DFT results

At the r2SCAN+rVV10 level, WMo3Te2Se2S4 [P3m1, no. 156] (remark: may be too low, without LO-TO splitting) shows a highest phonon frequency of 450 cm-1. At the r2SCAN level, ZnMnS2 [P3m1] shows a highest phonon frequency of 344 cm-1, a mean phonon frequency of 207 cm-1, a Debye temperature of the mean phonon frequency of 397 K, a widest phonon gap of 58 cm-1, a zero point energy of 38.5 meV/atom and an isochoric specific heat at 298 K of 0.490 J/(g K). According to r2SCAN, Cu2B2Se3S [C2] has a highest phonon frequency of 657 cm-1, a highest longitudinal phonon frequency at gamma of 630 cm-1, a mean phonon frequency of 279 cm-1, a Debye temperature of the mean phonon frequency of 534 K, a widest phonon gap of 157 cm-1 and a zero point energy of 51.8 meV/atom. According to r2SCAN, SrAl2Ge2 [P-3m1, no. 164] (remark: may be too low, without LO-TO splitting) has a highest phonon frequency of 334 cm-1. At the r2SCAN level, Na3La9O3(BO3)8 [P-62m, no. 189] shows a highest phonon frequency of 1386 cm-1, a highest longitudinal phonon frequency at gamma of 1382 cm-1, a mean phonon frequency of 444 cm-1, a Debye temperature of the mean phonon frequency of 852 K, a widest phonon gap of 189 cm-1 and a zero point energy of 82.6 meV/atom. At the r2SCAN level, BaGeTeO6 [P-6c2] shows a highest phonon frequency of 734 cm-1, a mean phonon frequency of 386 cm-1, a Debye temperature of the mean phonon frequency of 741 K, a widest phonon gap of 51 cm-1, a zero point energy of 71.9 meV/atom and an isochoric specific heat at 298 K of 0.379 J/(g K). At the r2SCAN+U level, FeAlO3 [Pna21] shows a highest phonon frequency of 847 cm-1, a highest longitudinal phonon frequency at gamma of 837 cm-1, a mean phonon frequency of 430 cm-1, a Debye temperature of the mean phonon frequency of 825 K, a widest phonon gap of 0 cm-1 and a zero point energy of 80.0 meV/atom. At the r2SCAN level, AuScSnS3 [Cmcm, no. 63] shows a highest phonon frequency of 363 cm-1, a highest longitudinal phonon frequency at gamma of 363 cm-1, a mean phonon frequency of 176 cm-1, a Debye temperature of the mean phonon frequency of 338 K, a widest phonon gap of 0 cm-1 and a zero point energy of 32.7 meV/atom. At the r2SCAN+rVV10 level, ZnGa2TeSe3 [P1, no. 1] shows a highest phonon frequency of 268 cm-1, a highest longitudinal phonon frequency at gamma of 268 cm-1, a mean phonon frequency of 152 cm-1, a Debye temperature of the mean phonon frequency of 292 K, a widest phonon gap of 0 cm-1 and a zero point energy of 28.3 meV/atom. At the r2SCAN level, LiIn(CN2)2 [Pbcn, no. 60] shows a highest phonon frequency of 2259 cm-1, a mean phonon frequency of 556 cm-1, a Debye temperature of the mean phonon frequency of 1066 K, a widest phonon gap of 690 cm-1, a zero point energy of 103.4 meV/atom and an isochoric specific heat at 298 K of 0.662 J/(g K). At the r2SCAN level, BeO [P6_3/m, no. 176] shows a highest phonon frequency of 1130 cm-1, a highest longitudinal phonon frequency at gamma of 1130 cm-1, a mean phonon frequency of 617 cm-1, a Debye temperature of the mean phonon frequency of 1183 K, a widest phonon gap of 0 cm-1 and a zero point energy of 114.7 meV/atom. Experimentally, BeO (P63mc) has a Debye temperature of 1173 K (approximate). Experimentally, BeO (wurtzite, P63mc) has a zone-centre LO phonon of 1085 cm⁻¹ (single crystal, A1). At the r2SCAN level, Al2S3 [Cc, no. 9] shows a highest phonon frequency of 555 cm-1, a highest longitudinal phonon frequency at gamma of 555 cm-1, a mean phonon frequency of 287 cm-1, a Debye temperature of the mean phonon frequency of 550 K, a widest phonon gap of 35 cm-1 and a zero point energy of 53.3 meV/atom. According to r2SCAN+U, sarcopside-type Ni3(PO4)2 [P21/c] has a highest phonon frequency of 1156 cm-1, a highest longitudinal phonon frequency at gamma of 1155 cm-1, a mean phonon frequency of 473 cm-1, a Debye temperature of the mean phonon frequency of 908 K, a widest phonon gap of 208 cm-1 and a zero point energy of 88.0 meV/atom. At the r2SCAN+rVV10 level, PtSe2F [P-1, no. 2] shows a highest phonon frequency of 504 cm-1, a highest longitudinal phonon frequency at gamma of 504 cm-1, a mean phonon frequency of 183 cm-1, a Debye temperature of the mean phonon frequency of 351 K, a widest phonon gap of 204 cm-1 and a zero point energy of 34.0 meV/atom. At the r2SCAN+rVV10 level, TaOBr3 [C2/m, no. 12] shows a highest phonon frequency of 910 cm-1, a highest longitudinal phonon frequency at gamma of 776 cm-1, a mean phonon frequency of 187 cm-1, a Debye temperature of the mean phonon frequency of 359 K, a widest phonon gap of 112 cm-1 and a zero point energy of 34.8 meV/atom. At the r2SCAN level, P2O5 [Fdd2, no. 43] shows a highest phonon frequency of 1410 cm-1, a highest longitudinal phonon frequency at gamma of 1410 cm-1, a mean phonon frequency of 569 cm-1, a Debye temperature of the mean phonon frequency of 1092 K, a widest phonon gap of 176 cm-1 and a zero point energy of 105.8 meV/atom. Experiment gives P2O5 (amorphous) a Debye temperature of 307 K (from elastic constants).